Computed values

When the Si0.78125Ge0.15625Sn0.0625–Ge heterointerface, strained to Si0.5Ge0.5 (001) is calculated with HSE06 + spin-orbit coupling, the electron barrier from Si0.78125Ge0.15625Sn0.0625 into Ge is 0.401 eV, the hole barrier from Si0.78125Ge0.15625Sn0.0625 into Ge is -0.635 eV, the calculated bandgap of Si0.78125Ge0.15625Sn0.0625 is 0.915 eV and the calculated bandgap of Ge is 0.681 eV. When monoclinic Ca8Pt2Sb (space group C2/m) is calculated with DFT (r2SCAN), the reflectivity for light of wavelength 450 nm is 37 %, the reflectivity for light of wavelength 550 nm is 47 %, the reflectivity for light of wavelength 633 nm is 55 % and the reflectivity for light of wavelength 650 nm is 55 %. When monoclinic LiGeTaO5 (space group P21/c) is calculated with DFT (r2SCAN), the calculated E_g (direct) is 4.43 eV and the calculated band gap with SOC is 4.37 eV. We ran r²SCAN+rVV10 on monoclinic TlCaPS4 (space group P21/m) and found that its hole effective mass along the b axis is 0.61 mₑ, its valence-band hole effective mass at an angle of 7° to the reciprocal axis c* is 3.9 mₑ and its hole effective mass m_h* at 7° from [100] is 6.1 mₑ. We ran DFT (r2SCAN) on trigonal SrAs2O6 (space group P-31m) and found that its electron–LO-phonon coupling constant α_e is 2.10, its polaron binding energy E_pol (electron) is 138 meV, its polaron effective mass m*_p (electron) is 0.71 mₑ and its effective LO phonon energy ħω_LO is 64 meV. When SrMoF6 (space group C2/m) is calculated with r²SCAN+U shifted to the HSE06 gap, the calculated excess of the optical onset over the energy gap is 2.31 eV, the absorption threshold for vertical transitions at α = 10 μm⁻¹ is 6.10 eV, the absorption coefficient at 589 nm from direct transitions is 0.00 per μm and the ideal solar conversion efficiency of a 0.5 micron thick PV cell without phonon-assisted absorption is 0.1 %. We ran DFT (r2SCAN) on orthorhombic Ag7PbCr8Hf8S32 (space group Fmm2) and found that its density is 5.47 g/cm³, its energy relative to competing phases is 35 meV/atom, its E_coh per atom is 4.68 eV atom⁻¹ and its total DOS at the Fermi energy is 0.21 per eV per atom. We ran DFT (r2SCAN) on Ti2TaMo (space group F-43m) and found that its calculated bandgap is 0.00 eV. We ran r²SCAN with HSE06 band edges on F on Se's site in GaPSeS3 (space group P1) and found that its (-/+) defect level above the top of the valence band is 1.57 eV and its (-/+) defect level below the bottom of the conduction band is 1.57 eV. When hafnium aluminum oxynitride glass (Hf0.9Al0.1O0.78N0.78) is calculated with r²SCAN+rVV10 (remark: a learned potential made the glass), the density is 9.51 g/cm³. When tetragonal La2Ni3IrGe4 (space group P4mm) is calculated with DFT (r2SCAN), the DOS(E_F) (with SOC) is 0.60 per eV per atom. When triclinic C26H26S2 (space group P-1) (at 1 GPa) is calculated with DFT (LDA), the m_h* (harmonic average over directions) is 1.612 mₑ. We ran a dielectric-dependent hybrid + spin-orbit coupling on the KTaO3–BaxPb1−xTiO3 (x = 0.5) heterointerface, strained to Ba0.5Pb0.5TiO3 (001) (remark: this method failed a lab check: barrier for electrons) and found that its electron barrier from KTaO3 into Ba0.5Pb0.5TiO3 is -0.185 eV. When the orthorhombic Mn2CoSn3(010) surface (space group Cmmm) (CoSn-terminated, with Sn beneath) is calculated with DFT (r2SCAN), the WF is 4.41 eV. We ran hybrid DFT (HSE06) on rhombohedral ScInTe3 (space group R3m) and found that its net magnetization is 0.00 μ_B/atom. We ran DFT (r2SCAN) on Ce3In5 (space group Cmcm) and found that its number of 5d electrons per cerium atom in filled states is 2.2, its mean energy of the filled cerium 5d states measured from the Fermi level is -1.67 eV, its number of 4f electrons per cerium atom in filled states is 1.1, its mean energy of the filled cerium 4f states measured from the Fermi level is -0.45 eV, its number of 5s electrons per indium atom in filled states is 1.1 and its mean energy of the filled indium 5s states measured from the Fermi level is -5.20 eV. We ran DFT (r2SCAN) on YPd7Sn2 (space group I4/mmm) and found that its EFG V_zz (Y) is -1.16 ×10²¹ V/m², its asymmetry parameter of the electric field gradient at Y is 0.00, its EFG V_zz (Sn) is -6.99 ×10²¹ V/m² and its asymmetry parameter of the electric field gradient at Sn is 0.00. We ran DFT (PBEsol) on tetragonal W4Pt4Ag3Au (space group I4mm) and found that its formation energy from the elements is -0.14 eV atom⁻¹. When monoclinic Ni(VO)2(PO4)2 (space group P21/c) is calculated with r²SCAN+U, the hole effective mass perpendicular to the bc plane is 30 mₑ and the hole effective mass along the b axis is 45 mₑ. We ran r²SCAN shifted to the HSE06 gap on RbPbIF2 (space group Cmcm) and found that its absorption threshold for vertical transitions at α = 1 μm⁻¹ is 4.43 eV, its calculated excess of the optical onset over the energy gap is 0.20 eV, its absorption threshold for vertical transitions at α = 10 μm⁻¹ is 4.63 eV, its absorption coefficient at 589 nm from direct transitions is 0.00 per μm and its ideal solar conversion efficiency of a 0.5 micron thick PV cell without phonon-assisted absorption is 0.0 %. We ran hybrid DFT (HSE06) on monoclinic Sr2GaWO6 (space group P21/c) and found that its highest W on-site moment magnitude within atom-centered spheres is 0.42 μ_B. When cubic CsKSe (space group F-43m) is calculated with mBEEF, the m_h* (harmonic average over directions) is 2.701 mₑ. We ran r²SCAN+rVV10 on SrCaMgAs2 (space group Cmc21) and found that its phonon free energy F_ph(50 K) is 30 meV/atom, its phonon free energy F_ph(100 K) is 26 meV/atom, its phonon free energy F_ph(200 K) is 6 meV/atom, its phonon free energy F_ph(298 K) is -25 meV/atom, its phonon free energy F_ph(600 K) is -162 meV/atom and its phonon free energy F_ph(1000 K) is -404 meV/atom. We ran HSE06+D3 on orthorhombic C2H6Cl5SeTa (space group Cmc21) (at 0.5 GPa) and found that its calculated direct gap E_g,dir is 3.276 eV and its m_h* (harmonic average over directions) is 4.857 mₑ. We ran DFT (r2SCAN) on Mo2Ir3Zn (space group P4/mmm) and found that its reflectivity for light of wavelength 450 nm is 63 %, its reflectivity for light of wavelength 550 nm is 63 %, its reflectivity for light of wavelength 633 nm is 62 % and its reflectivity for light of wavelength 650 nm is 61 %. We ran G0W0@r²SCAN (with r²SCAN's spin-orbit coupling added) on cubic HgCd3Se4 (space group P-43m) and found that its calculated E_g^dir (G0W0+SOC) is 1.03 eV and its calculated offset of the smallest direct gap above the band gap in G0W0 with SOC is 0.00 eV. When the Al2Mg2O5–GaN interface is calculated with r²SCAN with hybrid band edges (remark: a learned potential made the glass), the valence-band offset ΔE_v (hole barrier) is 1.555 eV. When Ca2Fe(PO4)2·4H2O (space group P-1) is calculated with r²SCAN+U, the shear modulus μ is 33.1 GPa, the elastic modulus is 86.0 GPa, the Poisson's coefficient ν is 0.30, the density is 2.83 g/cm³, the bulk modulus B is 70.3 GPa and the universal anisotropy is 0.77. In the lab, it shows a density of 2.8 g/cm³ (anapaite, 298 K). When a Ba-on-Rb substitution in orthorhombic Rb4Mg3H10 (space group Cmce) (site 8f at 0 0.04 0.36, in equilibrium with the phases into which the crystal would decompose) is calculated with r²SCAN with HSE06 band edges (remark: further charges may be stable), the formation energy with the Fermi level at midgap is -0.44 eV. When triclinic C18H38FeN14Ni (space group P-1) is calculated with r²SCAN+rVV10, the shortest N–H bond length is 1.02 angstrom, the shortest C–H bond length is 1.09 angstrom, the shortest C–N bond length is 1.17 angstrom, the shortest Fe–C bond length is 1.88 angstrom and the shortest Ni–N bond length is 2.09 angstrom. When orthorhombic CuAg14Au (space group Amm2) is calculated with DFT (r2SCAN), the DOS(E_F) is 0.23 per eV per atom. We ran DFT (r2SCAN) on orthorhombic PtSi2 (space group Pnnm) (remark: metallic, and in good metals electrons carry most of the heat) and found that its electronic part of the thermal conductivity at 300 K derived from the electrical resistivity via the W–F law is 27 W/m-K, its Pugh's ratio B/G is 2.03, its v_l is 5.55 km s⁻¹, its speed of sound (transverse waves) is 3.02 km s⁻¹, its average elastic wave velocity v_m is 3.37 km s⁻¹, its T_Debye is 399 K and its minimum phonon thermal conductivity is 1.0 W/m-K.